Task: estimate the r2SCAN meta-GGA result for RuCa$_6$N$_5$ (Cmcm).
Answer: electron mass (along c) 1.9 m_e, electron mass (along a) 2.2 m_e and electron mass (along b) 45 m_e

Task: estimate the r2SCAN+U result for perovskite NiSmO$_3$ (Pnma).
Answer: energy above hull 0.0 meV/atom, density 7.79 g/cm³ and net moment without 4f moments 1 μB per formula unit

Q: What does r2SCAN meta-GGA give for L12 Pt$_3$Y?
A: The absorption of a small sphere in water (400 to 700 nm) is 8.3 μm²/μm³ and the absorption of a small sphere in water (700 to 1350 nm) is 5.5 μm²/μm³.

Q: What does r2SCAN with HSE06 band edges give for Ag on the Ca site in Ag$_2$CaO$_4$ (I4$_1$/a)?
A: The unpaired electrons (charge 0) is 1 and the unpaired electrons (charge -1) is 0.00.

Task: estimate the r2SCAN meta-GGA result for SnAlZn$_2$Ba (I4mm).
Answer: bulk modulus 51 GPa

Q: What does DFT (PBEsol) give for PtRbO$_6$Br (P312)?
A: The elastic constant C33 is 57.13 GPa, the elastic constant C44 is 13.45 GPa, the Poisson's ratio (Hill average) is 0.297, the longitudinal speed of sound in a polycrystal is 4.199 km/s, the transverse speed of sound in a polycrystal is 2.258 km/s and the elastic Debye temperature is 300.3 K.

Task: estimate the HSE06 with spin–orbit coupling result for hole transport in ZrTl$_2$S$_3$ (P2$_1$/m).
Answer: highest power factor over relaxation time (300 K) 4.2 ×10¹⁰ W/(m K² s), highest power factor over relaxation time (600 K) 10 ×10¹⁰ W/(m K² s) and highest power factor over relaxation time (900 K) 17 ×10¹⁰ W/(m K² s)

Task: estimate the r2SCAN+U result for CaLaMo2O8 (I-4).
Answer: elastic constant (C11) 172 GPa, elastic constant (C12) 97.2 GPa, elastic constant (C13) 56.4 GPa, elastic constant (C33) 136 GPa, elastic constant (C44) 33.0 GPa and elastic constant (C66) 31.2 GPa

Q: What does r2SCAN with HSE06 band edges give for Cl on S's site in HfS2 (Fd-3m) (remark: Its formation energy is below zero at every Fermi level, so either the crystal takes up this defect in bulk, or a competing phase that would limit it isn't listed)?
A: The transition level above valence band (+1/0) is 1.43 eV and the transition level below conduction band (+1/0) is 0.00 eV.

Q: What does r2SCAN meta-GGA give for C6H28N6S6Ge2 (P-1) (on the lattice of C6H28N6S6Sn2) (remark: doubtful: the cell isn't fully relaxed; without LO-TO splitting)?
A: The highest zone-center phonon frequency is 3427 cm-1.

Q: What does r2SCAN+rVV10 give for PtFrSb (P2$_1$/c)?
A: The states at the Fermi level per eV per atom of its element (Pt 5d) is 0.18, the states at the Fermi level per eV per atom of its element (Sb 5s) is 0.011 and the states at the Fermi level per eV per atom of its element (Sb 5p) is 0.47.

Q: What does r2SCAN meta-GGA give for Sn$_2$ScLa$_9$ (P4/mmm)?
A: The shear modulus is 21.0 GPa, the Young's modulus is 52.6 GPa, the Poisson ratio is 0.25, the density is 6.41 g/cm³, the hydrostatic bulk modulus is 35.0 GPa and the universal anisotropy index is 0.48.

Q: What does r2SCAN meta-GGA give for TiPdTeO$_6$ (P$\bar{3}$1c) (T = 600 K)?
A: The cubic forces at classical thermal displacements percent of harmonic is 20, the four phonon percent of heat carrying phonons scattering is 7 and the tunnelling percent of conductivity is 11.

Q: What does r2SCAN+U give for Ni$_2$BiBP$_2$O$_{10}$ (P2$_1$/m)?
A: The field gradient Vzz (P) is 2.17 ×10²¹ V/m² and the field gradient's asymmetry (P) is 0.57.

Task: estimate the r2SCAN+rVV10 result for Cr$_2$PdRb$_2$Te$_4$ (Fmmm).
Answer: formation energy -0.67 eV/atom

Task: estimate the HSE06 hybrid DFT result for TiCuLa$_2$O$_6$ (P2$_1$/c).
Answer: calculated band gap 2.96 eV

Task: estimate the r2SCAN meta-GGA result for ZnNa$_2$Si$_2$O$_6$ (Fdd2).
Answer: highest phonon frequency 1093 cm-1, highest longitudinal phonon frequency at gamma 1093 cm-1, mean phonon frequency 431 cm-1, Debye temperature of the mean phonon frequency 828 K, widest phonon gap 199 cm-1 and zero point energy 80.2 meV/atom

Q: What does DFT (PBEsol) give for a neutral Nb vacancy (next to 4 C and 1 N) in NbTiCN (P$\bar{6}$m2) (36-atom supercell, elemental reference states)?
A: The formation energy is 4.62 eV.

Task: estimate the MACE-MPA-0 (machine-learned potential) result for CaCu2Si2N (I4/mmm).
Answer: formation energy -0.51 eV/atom

Q: What does r2SCAN+rVV10 give for UBa$_2$Rb$_3$S$_6$ (C2/m)?
A: The nearest neighbours (U–S) is 2.66 Å, the nearest neighbours (Ba–S) is 3.13 Å and the nearest neighbours (Rb–S) is 3.27 Å.

Task: estimate the r2SCAN meta-GGA result for the (20-1) surface of La3Rh2Ge4 (C2/m).
Answer: surface energy 1.06 J/m2

Q: What does r2SCAN+rVV10 give for Th$_6$MnCl$_{15}$ (Im$\bar{3}$m) (remark: has imaginary modes; without LO-TO splitting)?
A: The highest zone-center phonon frequency is 256 cm-1.

Task: estimate the DFT (PBEsol) result for CsLaS2 (R-3m).
Answer: formation energy -1.91 eV/atom

Q: What does r2SCAN+U give for 4H-MnBaO$_3$ (P6$_3$/mmc) (T = 300 K)?
A: The lattice thermal conductivity is 6.8 W/(m K), the isotopically pure lattice thermal conductivity is 6.8 W/(m K), the lattice thermal conductivity in 100 nm grains is 4.4 W/(m K), the lattice thermal diffusivity is 2.6 mm²/s, the isochoric heat capacity is 2.56 MJ/(m³ K) and the heat capacity weighted anharmonic linewidth percent of frequency is 1.6.

Task: estimate the HSE06 hybrid DFT result for LiRbSbCl$_6$ (P312).
Answer: calculated least direct gap 1.01 eV and calculated band gap with spin-orbit coupling 0.89 eV

Q: What does r2SCAN with HSE06 band edges give for O vacancy in CsNO2 (P3121)?
A: The unpaired electrons (charge +1) is 1 and the unpaired electrons (charge 0) is 2.

Task: estimate the r2SCAN meta-GGA result for Ca$_6$Ba (C2/m).
Answer: bulk modulus 15 GPa

Q: What does r2SCAN meta-GGA give for Au$_3$Nb (P4/mmm)?
A: The states at Fermi level with spin-orbit coupling is 0.56 per eV per atom.

Q: What does r2SCAN meta-GGA give for Zn$_7$Co (Fm$\bar{3}$m)?
A: The net magnetic moment is 0.14 μB/atom.

Q: What does HSE06 hybrid DFT give for C$_{14}$H$_8$Cu$_2$N$_{14}$ (P2$_1$/c)?
A: The sizes of the largest moments within atomic spheres (Cu) is 0.77 μB.

Task: estimate the r2SCAN meta-GGA result for TmPtIn (P-62m).
Answer: field gradient Vzz (In) 4.70 ×10²¹ V/m², field gradient's asymmetry (In) 0.71, quadrupole coupling size (In) 87.7 MHz and highest NQR line (In) 14.0 MHz

Q: What does r2SCAN meta-GGA give for IrCa$_3$NaO$_6$ (R$\bar{3}$c)?
A: The electron density of states mass is 7.2 m_e, the effective density of conduction states at 300 K is 4.8e+20 per cm³, the distance to the next conduction band of its spin is 0.00 eV, the hole mass is 4.4 m_e, the hole density of states mass is 10 m_e and the effective density of valence states at 300 K is 8.1e+20 per cm³.